DFT results

Formula; Space group; Case; Functional; Result
tetragonal zirconia; P42/nmc; +3% axial strain in the [100] direction; DFT (PBEsol); min. optical phonon freq. at Γ (imag. as negative) -37.65 1/cm
tetragonal InPt4La2Sb3; P-4m2; -; hybrid DFT (HSE06); calculated band gap including spin-orbit coupling 0.00 eV